Simulation summary

Compound & Symmetry & Method & Vibrational entropy (50 K) [J/(mol K)] & Vibrational entropy (100 K) [J/(mol K)] & Vibrational entropy (200 K) [J/(mol K)] & Vibrational entropy (298 K) [J/(mol K)] & Vibrational entropy (600 K) [J/(mol K)] & Vibrational entropy (1000 K) [J/(mol K)] \\
\hline
YCo$_{3}$Ga$_{2}$ intermetallic & P6/mmm, hexagonal & DFT (r2SCAN) & 15.6 & 61.2 & 141.0 & 195.6 & 297.0 & 372.6 \\
perovskite GaYO$_{3}$ & Pnma, orthorhombic & DFT (r2SCAN) & 4.0 & 19.5 & 58.5 & 93.5 & 169.5 & 230.5 \\
KCrV$_{2}$O$_{7}$ (potassium chromium vanadium oxide) & P2/c, monoclinic & r2SCAN+U & 12 & 47 & 130 & 201 & 360 & 492 \\
CaFe2Ti2(PO4)6 & R3 & r2SCAN+U & 35 & 133 & 360 & 564 & 1032 & 1438 \\
olivine-type EuNaGeO$_{4}$ & - & DFT (r2SCAN) & 11.2 & 42.0 & 104.3 & 154.7 & 261.1 & 346.5 \\
YB$_{2}$C$_{2}$ & P4/mbm, tetragonal & DFT (r2SCAN) & 2.0 & 12.0 & 37.0 & 61.0 & 122.0 & 178.0 \\
Cs$_{2}$HfF$_{6}$ (cesium hafnium fluoride) & P$\bar{3}$m1, trigonal & DFT (r2SCAN) & 59.4 & 136.8 & 246.6 & 323.1 & 469.8 & 582.3 \\
CuPt$_{2}$RhO$_{6}$ (copper platinum rhodium oxide) & Cmmm, orthorhombic & DFT (r2SCAN) & 12 & 46 & 122 & 188 & 335 & 456 \\
Co$_{2}$TeO$_{3}$Cl$_{2}$ & P2$_{1}$/m, monoclinic & r2SCAN+U+rVV10 & 19.2 & 63.2 & 145.6 & 208.0 & 333.6 & 432.0 \\
Fe3SnGe & R-3m & DFT (r2SCAN) & 12.5 & 48.5 & 114.0 & 159.0 & 243.0 & 306.0 \\
NiPtF$_{6}$ (nickel platinum fluoride) & P$\bar{3}$1c, trigonal & r2SCAN+U & 12.8 & 45.6 & 116.0 & 175.2 & 298.4 & 396.8 \\
K$_{2}$Ni(CO$_{3}$)$_{2}$·4H$_{2}$O & P2$_{1}$/c, monoclinic & r2SCAN+U+rVV10 & 30 & 99 & 230 & 338 & 584 & 812 \\